DFT results

W3NbAl2N2 (space group P3m1) by PBEsol+DMFT -> electronic heat capacity coefficient 13.568 mJ/(mol K²)
NbAl₆ (space group C2/m), +0.8% uniaxial strain along [001] by PBEsol+DMFT -> electronic heat capacity coefficient 8.239 mJ/(mol K²)
V₃Sn₅Ge (space group C2) by PBEsol+DMFT -> electronic heat capacity coefficient 44.109 mJ/(mol K²)
Ti₈Si₂CN₃ (space group Cm) by PBEsol+DMFT -> electronic heat capacity coefficient 18.06 mJ/(mol K²)